DFT results

compound & symmetry & method & remark & magnetic moment [μB/atom] \\
\hline
Li10AgN3 & P-6m2 & r2SCAN+rVV10 & - & 0.00 \\
FrMnF$_3$ & R$\bar{3}$m, no. 166 & r2SCAN+U & - & 0.00 \\
Li3Ag9Au4Te8 & R3 & r2SCAN+rVV10 & - & 0.00 \\
HoCoIn$_5$ & P4/mmm, no. 123 & DFT (PBE) & 4f moments left out & 0.00 \\
KNaCa3Sn2 & R3m & r2SCAN meta-GGA & - & 0.00 \\
chalcopyrite AgAlSe$_2$ & - & HSEsol & - & 0.00 \\
Lu$_2$S & P$\bar{3}$m1, no. 164 & r2SCAN meta-GGA & the magnetic order is undecided & 0.23 \\
TaBO$_4$ & I4$_1$/a, no. 88 & r2SCANh & - & 0.00 \\
Hf$_2$CBi & P6$_3$/mmc, no. 194 & r2SCAN meta-GGA & - & 0.00 \\
Lu2Ni2I & P63/mmc & r2SCAN meta-GGA & - & 0.00 \\
ordered BeI$_{1.5}$Cl$_{0.5}$ & C2, no. 5 & r2SCAN+rVV10 & - & 0.00 \\
GdPd4 & I4/m & r2SCAN meta-GGA & the magnetic order is undecided & 1.43 \\